First-principles data

At the r2SCAN level, Mg2Ir5AlP2 in P4/mbm, #127 shows a unscreened plasma energy of free electrons of 5.10 eV, a least unscreened plasma energy over polarisations of 2.92 eV, a lowest plasmon of 21.23 eV, a sunlight absorbed by an opaque piece of 42 % and a width of hyperbolic range of 0.00 eV.

According to r2SCAN, La2Ru2Ga3 in P-1, #2 has a unscreened plasma energy of free electrons of 3.14 eV, a least unscreened plasma energy over polarisations of 2.64 eV, a lowest plasmon of 13.62 eV, a sunlight absorbed by an opaque piece of 44 %, a daylight through a 10 nm film of 22 % and a width of hyperbolic range of 0.00 eV.

According to r2SCAN, FeCoIrAl in F-43m, #216 has a unscreened plasma energy of free electrons of 5.21 eV, a lowest plasmon of 19.55 eV, a sunlight absorbed by an opaque piece of 45 %, a daylight through a 10 nm film of 12 % and a mean interband ε2 from 800 to 2500 nm of 11.

According to r2SCAN, ScHfCS in P-3m1 has a unscreened plasma energy of free electrons of 3.13 eV, a least unscreened plasma energy over polarisations of 0.75 eV, a lowest plasmon of 20.16 eV, a sunlight absorbed by an opaque piece of 56 %, a daylight through a 10 nm film of 42 % and a width of hyperbolic range of 0.50 eV.

According to r2SCAN, Y4Zn2In5 in P2/m, #10 has a unscreened plasma energy of free electrons of 3.78 eV, a least unscreened plasma energy over polarisations of 2.76 eV, a lowest plasmon of 12.71 eV, a sunlight absorbed by an opaque piece of 41 %, a daylight through a 10 nm film of 24 % and a width of hyperbolic range of 0.00 eV.

According to r2SCAN, Mg4PdAg in F-43m, #216 has a unscreened plasma energy of free electrons of 4.85 eV, a lowest plasmon of 8.92 eV, a plasmonic quality −ε1/ε2 at 633 nm of 1.2, a sunlight absorbed by an opaque piece of 22 %, a daylight through a 10 nm film of 25 % and a mean interband ε2 from 800 to 2500 nm of 42.

At the r2SCAN level, Pt2AgGa2 in P4/mbm, #127 shows a unscreened plasma energy of free electrons of 5.44 eV, a least unscreened plasma energy over polarisations of 4.95 eV, a lowest plasmon of 14.06 eV, a plasmonic quality −ε1/ε2 at 633 nm of 0.21, a sunlight absorbed by an opaque piece of 42 % and a daylight through a 10 nm film of 30 %.

According to r2SCAN, W2AlSi3 in P4mm, #99 has a unscreened plasma energy of free electrons of 3.56 eV, a least unscreened plasma energy over polarisations of 2.31 eV, a sunlight absorbed by an opaque piece of 57 %, a daylight through a 10 nm film of 32 % and a mean interband ε2 from 800 to 2500 nm of 12.

According to r2SCAN, Ba3Rh3Sn in Cmcm, #63 has a unscreened plasma energy of free electrons of 2.50 eV, a least unscreened plasma energy over polarisations of 1.00 eV, a lowest plasmon of 10.56 eV, a sunlight absorbed by an opaque piece of 47 %, a daylight through a 10 nm film of 28 % and a width of hyperbolic range of 0.00 eV.

At the r2SCAN level, WMo2Cr in P4mm, #99 shows a unscreened plasma energy of free electrons of 6.10 eV, a least unscreened plasma energy over polarisations of 5.91 eV, a lowest plasmon of 11.49 eV, a sunlight absorbed by an opaque piece of 35 %, a daylight through a 10 nm film of 13 % and a width of hyperbolic range of 0.00 eV.

According to r2SCAN, BaPd2Ag10 in Fmmm has a unscreened plasma energy of free electrons of 4.83 eV, a least unscreened plasma energy over polarisations of 4.56 eV, a plasmonic quality −ε1/ε2 at 633 nm of 1.1, a sunlight absorbed by an opaque piece of 30 %, a daylight through a 10 nm film of 42 % and a width of hyperbolic range of 0.00 eV.

According to r2SCAN, Sr2MgIn3 in Fmmm has a unscreened plasma energy of free electrons of 2.96 eV, a least unscreened plasma energy over polarisations of 2.38 eV, a lowest plasmon of 10.64 eV, a plasmonic quality −ε1/ε2 at 633 nm of 0.48, a sunlight absorbed by an opaque piece of 38 % and a daylight through a 10 nm film of 29 %.

At the r2SCAN level, Mg2IrAl3 in R-3m shows a unscreened plasma energy of free electrons of 4.79 eV, a least unscreened plasma energy over polarisations of 4.73 eV, a lowest plasmon of 16.71 eV, a plasmonic quality −ε1/ε2 at 633 nm of 0.27, a sunlight absorbed by an opaque piece of 37 % and a daylight through a 10 nm film of 20 %.

At the r2SCAN level, Mg2Zn2In in Cmmm, #65 shows a unscreened plasma energy of free electrons of 8.67 eV, a least unscreened plasma energy over polarisations of 8.13 eV, a lowest plasmon of 11.72 eV, a plasmonic quality −ε1/ε2 at 633 nm of 0.77, a sunlight absorbed by an opaque piece of 17 % and a daylight through a 10 nm film of 14 %.

According to r2SCAN, CaAu3Ge in P4/nmm, #129 has a unscreened plasma energy of free electrons of 4.95 eV, a least unscreened plasma energy over polarisations of 4.83 eV, a lowest plasmon of 11.08 eV, a plasmonic quality −ε1/ε2 at 633 nm of 0.77, a sunlight absorbed by an opaque piece of 35 % and a daylight through a 10 nm film of 33 %.

According to r2SCAN, TmCuSn in P6_3/mmc, #194 has a unscreened plasma energy of free electrons of 3.47 eV, a least unscreened plasma energy over polarisations of 2.43 eV, a lowest plasmon of 14.19 eV, a plasmonic quality −ε1/ε2 at 633 nm of 0.33, a sunlight absorbed by an opaque piece of 46 % and a daylight through a 10 nm film of 36 %.

At the r2SCAN level, CuAgZn5 in P4/mmm shows a unscreened plasma energy of free electrons of 8.99 eV, a least unscreened plasma energy over polarisations of 8.58 eV, a lowest plasmon of 11.27 eV, a plasmonic quality −ε1/ε2 at 633 nm of 1.9, a sunlight absorbed by an opaque piece of 18 % and a daylight through a 10 nm film of 32 %.

At the r2SCAN level, ScMnCoB2 in I-4m2 shows a unscreened plasma energy of free electrons of 3.35 eV, a least unscreened plasma energy over polarisations of 2.44 eV, a lowest plasmon of 19.44 eV, a sunlight absorbed by an opaque piece of 43 %, a daylight through a 10 nm film of 20 % and a width of hyperbolic range of 0.00 eV.

According to r2SCAN, Mg4NiRh3 in R-3m, #166 has a unscreened plasma energy of free electrons of 6.06 eV, a lowest plasmon of 15.61 eV, a plasmonic quality −ε1/ε2 at 633 nm of 0.48, a sunlight absorbed by an opaque piece of 34 %, a daylight through a 10 nm film of 29 % and a width of hyperbolic range of 0.00 eV.

According to r²SCAN+rVV10, Y8Si3Te3S in R-3m, #166 has a unscreened plasma energy of free electrons of 2.35 eV, a least unscreened plasma energy over polarisations of 2.00 eV, a lowest plasmon of 15.18 eV, a sunlight absorbed by an opaque piece of 60 %, a daylight through a 10 nm film of 42 % and a width of hyperbolic range of 0.00 eV.

According to r2SCAN, AuZnIn2 in Amm2, #38 has a unscreened plasma energy of free electrons of 8.28 eV, a least unscreened plasma energy over polarisations of 7.82 eV, a lowest plasmon of 10.86 eV, a plasmonic quality −ε1/ε2 at 633 nm of 1.4, a sunlight absorbed by an opaque piece of 17 % and a daylight through a 10 nm film of 15 %.

According to r2SCAN, Cu2Zn7Ga2 in C2/m, #12 has a unscreened plasma energy of free electrons of 7.07 eV, a least unscreened plasma energy over polarisations of 6.22 eV, a lowest plasmon of 13.28 eV, a plasmonic quality −ε1/ε2 at 633 nm of 0.74, a sunlight absorbed by an opaque piece of 20 % and a daylight through a 10 nm film of 10 %.

According to r2SCAN, LaPt2Cu3 in Cmmm, #65 has a unscreened plasma energy of free electrons of 4.49 eV, a least unscreened plasma energy over polarisations of 3.42 eV, a lowest plasmon of 23.15 eV, a plasmonic quality −ε1/ε2 at 633 nm of 0.16, a sunlight absorbed by an opaque piece of 39 % and a daylight through a 10 nm film of 21 %.

At the r2SCAN level, Ba2ScGeO6 in Fm-3m shows a unscreened plasma energy of free electrons of 1.83 eV, a lowest plasmon of 1.15 eV, a width of clear window above plasmon of 0.49 eV, a sunlight absorbed by an opaque piece of 81 %, a daylight through a 10 nm film of 96 % and a mean interband ε2 from 800 to 2500 nm of 1.3.